Calculated properties

compound; space group; case; theory; remark; result
YRhIrGa2; I-4m2; -; r2SCAN meta-GGA; -; "elastic constant (C11) 204 GPa; elastic constant (C12) 109 GPa; elastic constant (C13) 106 GPa; elastic constant (C33) 206 GPa; elastic constant (C44) 45.7 GPa; elastic constant (C66) 82.5 GPa"
amorphous Si2N2O; -; S dopant on an O site, average over sites; r2SCAN meta-GGA; "the same calculation in HSE06 failed its lab check in oxides; a learned potential made the glass"; "transition level above valence band (+2/+1) -1.04 eV; transition level above valence band (+1/0) -0.18 eV; transition level above valence band (0/-1) 3.24 eV; transition level above valence band (+2/0) -0.61 eV"
Hf2ZnC; R-3m; -; r2SCAN meta-GGA; -; states at the Fermi level 0.44 per eV per atom
RbNbTe2; P63/mmc; -; r2SCAN meta-GGA; -; volume 29.7 Å³/atom
Sr5P8; C2/m; -; r²SCAN+rVV10; -; "elastic constant (C11) 94.5 GPa; elastic constant (C12) 27.7 GPa; elastic constant (C13) 29.2 GPa; elastic constant (C22) 102 GPa; elastic constant (C23) 27.7 GPa; elastic constant (C33) 93.9 GPa"
Bi2ZnCoO6; R3; -; r²SCAN+U; -; "elastic constant (C11) 241 GPa; elastic constant (C12) 129 GPa; elastic constant (C13) 67.1 GPa; elastic constant (C33) 149 GPa; elastic constant (C44) 46.0 GPa; elastic constant (C14) 9.0 GPa"
Ti2CrRh9; P4/mmm; -; r2SCAN meta-GGA; -; "electrons per atom (filled shells, Ti 3d) 2.7; band centre from the Fermi level (filled shells, Ti 3d) -2.46 eV; electrons per atom (filled shells, Cr 3d) 4.9; band centre from the Fermi level (filled shells, Cr 3d) -2.22 eV; electrons per atom (filled shells, Rh 4d) 8.2; band centre from the Fermi level (filled shells, Rh 4d) -2.94 eV"
antifluorite Rh2P (100) on hexagonal WS2 (0001); -; -; r²SCAN+rVV10; this method failed a lab check: work of separation; work of separation 1.92 J/m²
amorphous SiAlON (20.2 at.% Si, 17.9 at.% Al, 50.7 at.% O and 11.1 at.% N); -; -; r²SCAN with HSE06's shift; a learned potential made the glass; "calculated Tauc gap 5.820 eV; refractive index at 633 nm 1.675"
ilmenite magnesium titanium trioxide; -; -; a model fitted to full electron-phonon transport (PBEsol, on bands fitted to HSE06's, with spin-orbit coupling); -; best power factor with holes, as a mean over directions, by a model fitted to full matrix elements 11 μW/(cm K²)
Ba4NiZn; P4/mmm; -; PET-OMat-S (machine-learned potential); -; lowest optical phonon at the zone centre (negative if imaginary) 18.05 cm⁻¹
K3Al2As3; P21/m; -; r²SCAN+rVV10; -; band centre from the valence band top (filled shells, As 4p) -1.81 eV
BaDy2PdO5; P4/mbm; -; r2SCAN meta-GGA; -; "strongest Raman line 704 cm-1; mean electronic permittivity 5.10"
Ti3O3N2; Cm; O-on-N antisite, at (0.82, 0, 0.06), Wyckoff 2a; r²SCAN with HSE06 band edges; further charges may be stable; "unpaired electrons (charge +1) 0.00; unpaired electrons (charge 0) 1"
beta-AuSe; C2/m; -; r²SCAN+rVV10; -; "elastic constant (C44) 19.7 GPa; elastic constant (C55) 19.0 GPa; elastic constant (C66) 5.2 GPa; elastic constant (C15) -14.1 GPa; elastic constant (C25) 7.6 GPa; elastic constant (C35) -5.4 GPa"
wolframite-type magnesium molybdate; -; vacancy on the Mo sublattice; r²SCAN with HSE06 band edges; -; "transition level above valence band (+4/+3) 0.17 eV; transition level below conduction band (+4/+3) 3.78 eV; transition level above valence band (+3/+2) 0.54 eV; transition level below conduction band (+3/+2) 3.41 eV; transition level above valence band (+2/+1) 0.55 eV; transition level below conduction band (+2/+1) 3.40 eV"